Calculated properties

When Ti₈Al₅Ga in Immm, #71 is calculated with PBEsol, the unit-cell volume is 441.4 Å³ and the number of formula units Z is 2.

We ran GFN1-xTB (tight binding) on In₂Ga₃P₄As in Cm, #8 and found that its unit cell volume is 475.6 Å³, its number of formula units Z is 2 and its volume per atom is 23.78 Å³.

We ran rev-vdW-DF2 on Ti₂AsTe₂ in R3̄m, #166 and found that its unit cell volume (hexagonal axes, 15 atoms) is 340.5 Å³.

We ran r2SCAN on KYbV₂O₇ in C2, #5 and found that its conventional cell volume (22 atoms) is 338.1 Å³.

We ran r2SCAN on Ti₆HgIn in Pm3̄, #200 and found that its unit cell volume is 140.9 Å³ and its number of formula units Z is 1.

When SrCaNb₂O₆ in P4/mmm, #123 is calculated with PBE, the unit cell volume (10 atoms) is 131.9 Å³.

When CdGaBiTe in R3m, #160 is calculated with SevenNet-0 (machine-learned potential), the unit-cell volume (hexagonal axes, Z = 3) is 424.0 Å³ and the volume per atom is 35.34 Å³.

We ran PBEsol on Ir₂CdAl in Cmmm, #65 and found that its conventional cell volume is 118.3 Å³ and its number of atoms in the cell is 8.

We ran AM05 on CuH in P63mc and found that its cell volume V (4 atoms) is 30.84 Å³.

We ran vdW-DF2 on C3H12GaN in R3m and found that its unit cell volume (hexagonal axes) is 496.1 Å³ and its number of atoms in the cell is 51.

We ran r2SCAN+D4 on Sr2Mg2Ag4Al3In in Cm and found that its unit cell volume (24 atoms) is 547.8 Å³.

We ran PET-OMat-S (machine-learned potential) on TaNbC₂ in P6̄, #174 and found that its volume of the conventional unit cell is 147.5 Å³, its number of formula units Z is 3 and its volume per atom is 12.29 Å³.